La2MgSn9 [P4/mmm]
functional: r2SCAN
plasma energy ħω_p: 5.46 eV
v_F,rms: 7.81 ×10⁵ m/s
interconnect figure of merit ρλ: 13.9 ×10⁻¹⁶ Ω m²
ħω_p,min: 5.41 eV
ω_p,max: 5.56 eV
product of resistivity and electron mean free path along the most favourable axis: 13.5 ×10⁻¹⁶ Ω m²

AlSeY2 [Cmcm]
functional: r2SCAN
number of electrons in occupied 4d states per Y atom: 2.1
occupied Y 4d band center relative to the Fermi level: -2.36 eV
number of electrons in occupied 3p states per Al atom: 2.4
occupied Al 3p band center relative to the Fermi level: -1.78 eV
number of electrons in occupied 4p states per Se atom: 4.6
occupied Se 4p band center relative to the Fermi level: -4.75 eV

Li3SbSe4 [I-42m]
functional: PBEsol
maximum phonon frequency at Γ (simulation cell): 371.5 cm⁻¹

Cu2MnO6Te [R3]
functional: r2SCAN+U
ΔH_f: -1.2 eV atom⁻¹